Formula; Space group; Case; Functional; Remark; Result
monoclinic C2N2S2Sr; C2/c; -; r2SCAN; -; "quadrupole coupling size (S) 35.7 MHz; highest NQR line (S) 17.9 MHz"
rhombohedral GeSbTe3; R3m; -; vdW-DF-cx; -; formation energy -0.1 eV per atom
triclinic PSScSe3; P-1; -; r2SCAN+rVV10; -; "field gradient Vzz (Sc) -1.82 ×10²¹ V/m²; field gradient's asymmetry (Sc) 0.78; quadrupole coupling size (Sc) 9.68 MHz; highest NQR line (Sc) 1.94 MHz; field gradient Vzz (P) -1.24 ×10²¹ V/m²; field gradient's asymmetry (P) 0.32"
triclinic Br6CsCuY; P1; -; r2SCAN+U+rVV10; -; magnetic moment 0.1 μB per atom
orthorhombic Au3Pd3Pt2; Immm; -; r2SCAN; -; resistivity times mean free path along worst axis 9.35 ×10⁻¹⁶ Ω m²
YBiO2Se; Cmcm; +1.2% biaxial strain in the (100) plane; PET-OMAD-S (machine-learned potential); -; "energy relative to the unstrained cell 2.477 meV/atom; mean in-plane stress, positive in tension 1.774 GPa"
wurtzite AlN; P6_3mc; substitutional lithium impurity at the aluminum site next to a substitutional lithium impurity at the aluminum site; r2SCAN; "Li_Al–Li_Al(-4) may not be converged; Li_Al–Li_Al can rearrange into a lower defect"; binding energy (positive if they attract) (Li_Al(-2) + Li_Al(-2) → Li_Al–Li_Al(-4)) -2.32 eV
orthorhombic Nb2ReS8W; Pmm2; keeping the Nb2WReSe8 lattice; rVV10; doubtful: two programs disagree under rVV10; magnetic moment 0.1 μB per atom
tetragonal BiSc3; I4/mmm; -; r2SCAN; -; mean interband ε2 from 800 to 2500 nm 28
monoclinic SSe2Sn4Te; P2/m; -; r2SCAN + spin-orbit coupling; The undoped crystal's own electrons and holes change the coefficient by 10 μV/K or more up to 10¹⁹ per cm³ at 300 K, up to 10²⁰ at 600 K and up to 10²⁰ at 900 K, and the second set's often at heavier doping and lower temperature too. Those values, of which some even have their sign reversed, hang on the overlap, and on giving electrons and holes the same relaxation time. r2SCAN can close a real gap. HSE06 gives these bands no gap; "undoped conductivity over relaxation time (300 K) 12 ×10¹⁸ per Ω m s; undoped conductivity over relaxation time (600 K) 15 ×10¹⁸ per Ω m s; undoped conductivity over relaxation time (900 K) 20 ×10¹⁸ per Ω m s"
Li2PbI4; C2/m; -; r2SCAN+rVV10; -; "mean Bader basin volume (Li) 4.3 Å³; mean Bader basin volume (Pb) 26.8 Å³; mean Bader basin volume (I) 51.6 Å³"
tetragonal AgBa2In3Sn4; P-4m2; -; r2SCAN; -; "colour CIELAB (L*) 80; colour CIELAB (a*) 2; colour CIELAB (b*) -2; colour CIELAB (C*) 2"
monoclinic CrMg2N4Ta; P2/m; -; r2SCAN; -; computed band gap 0.5 eV
hexagonal K6MgO4; P6_3mc; T/K = 300; r2SCAN; -; "lattice thermal conductivity (a) 1.7 W/(m K); lattice thermal conductivity (b) 1.7 W/(m K); lattice thermal conductivity (c) 2.0 W/(m K)"
tetragonal Ag2Ba4O; I4/mmm; -; r2SCAN; -; "states at the Fermi level per eV per atom of its element (Ba 5d) 0.98; states at the Fermi level per eV per atom of its element (Ag 4d) 0.029; states at the Fermi level per eV per atom of its element (O 2p) 0.025"
olivine-type Ca2Se4Si; -; selenium vacancy, on the 8d position, fractional coordinates 0.17, 0.54, 0.26; r2SCAN+rVV10 with HSE06 band edges; further charges may be stable; emission width at 300 K (electron capture at charge +1) 0.55 eV